Calculated properties

a P6/mmm ScB₂(0001)/P2₁/c Sr₂B₂O₅(001) stack, lattice match 3 was studied in r²SCAN+rVV10 (remark: this method failed a lab check: work of separation), where its interface separation energy equals 1.12 J/m2.
Within r²SCAN+rVV10, Fr₂KYCl₆ (francium potassium yttrium chloride) (Fm3̄m) is found to have a highest ν_NQR(Cl) of 2.27 MHz.
K₃LiGeO₄ (P2₁/c) was studied in r2SCAN, where its K0 equals 38 GPa.
Pb on the Ga site (site 2 of 3) in Ba₂Pt₃PdGa₄ intermetallic (C222) (substitution level 1/12) was studied in r2SCAN, where its energy of substitution equals 0.70 eV.
beta-cobalt pyroarsenate (C2/m) was studied in r²SCAN+U, where its magnitude of CQ(As) equals 119 MHz and its highest ν_NQR(As) equals 59.6 MHz.
Within HSE06 with spin–orbit coupling, Hg₂CdS₃ (mercury cadmium sulfide) (Cc) is found to have an intrinsic Seebeck coefficient along the direction of highest electrical conductivity at 600 K of -552 μV/K, an intrinsic Seebeck coefficient along the direction of highest electrical conductivity at 900 K of -345 μV/K, a thermoelectric power of the undoped crystal along its second-best conducting axis at 600 K of -550 μV/K, a thermoelectric power of the undoped crystal along its second-best conducting axis at 900 K of -344 μV/K, an undoped Seebeck coefficient along the third-best conducting direction at 600 K of -555 μV/K and an undoped Seebeck coefficient along the third-best conducting direction at 900 K of -347 μV/K.
Within r2SCAN, LiV₃Cu₃ intermetallic (Cmmm) is found to have a computed energy band gap of 0.00 eV.
Within r2SCAN, Y4Rh9Ge5 (R-3m) is found to have a superconducting pairing gap of 0.13 meV, a relative spread of the superconducting gap of 69 %, a London length λL of 70 nm, a coherence length ξ of 420 nm, a γ (with electron-phonon mass enhancement) of 31 mJ/(K² mol of formula units) and a density of states at the Fermi level for both spins of 0.49 per eV per atom.
Within HSE06, the C₁₂H₁₂CdI₂N₆ (001) surface (P1̄) (terminated by H over CN, from the bulk band edges) is found to have a surface electron affinity χ of 3.40 eV.
Negative charge carriers (e⁻) in BaBiO₂Cl (Cmcm) was studied in r²SCAN with spin–orbit coupling, where its thermoelectric power at 900 K and a carrier density of 1e+18 cm⁻³ equals -720 μV/K, its thermoelectric power at 900 K and a carrier density of 1e+19 cm⁻³ equals -522 μV/K, its thermoelectric power at 900 K and a carrier density of 1e+20 cm⁻³ equals -324 μV/K and its thermoelectric power at 900 K and a carrier density of 1e+21 cm⁻³ equals -130 μV/K.
Within r²SCAN shifted to the HSE06 gap, TlGaSb₂O₈ (Cmmm) is found to have a refractive index n along [100] at λ = 589 nm of 2.10, a nb(589 nm) of 2.06 and a refractive index n in the crystallographic c direction at λ = 589 nm of 2.15.
Zr₄RhIn intermetallic (P4/mmm) was studied in HSE06, where its lowest zone-center optical phonon frequency (negative if imaginary) equals 72.74 cm⁻¹.